Calculated properties

Q: What does r2SCAN+rVV10 give for La2PtGe (P2_1/m)?
A: The cell volume is 210.8 Å³, the number of atoms in the cell is 8 and the volume per atom is 26.35 Å³.